Computed values

monoclinic Cs3Sm2AcTe6 [C2/m] by HSE06 hybrid DFT (remark: 4f levels left out) => calculated bandgap 2.10 eV
Ba3Zr2VO9 [C2/m] by r2SCAN+U => root-mean-square displacement of vanadium atoms along a at 298 K 0.059 Å, √⟨u_b²⟩ of V at 298 K 0.061 Å, rms displacement of V along c at 298 K 0.061 Å, root-mean-square displacement of oxygen atoms along a at 298 K 0.085 Å, √⟨u_b²⟩ of O at 298 K 0.084 Å, rms displacement of O along c at 298 K 0.084 Å
orthorhombic GdTaO4 (gadolinium orthotantalate) [Cmc2_1] by r2SCAN meta-GGA => E_above_hull 70 meV per atom, energy of cohesion 7.33 eV per atom, density 8.42 g cm⁻³, energy of formation including the spin-orbit interaction -3.439 eV per atom
BaCaPt4Bi2Sb2 [Pm], 1 + 1 superlattice by mBEEF (remark: doubtful: it includes the strain energy of another functional's geometry) => ΔEf -0.81 eV per atom